Q: What does PBE+D3(BJ) give for a 2D sheet of iron monosulfide (P4/nmm, tetragonal) (3-layer) (remark: doubtful)?
A: The cleavage energy is 0.54 J/m2.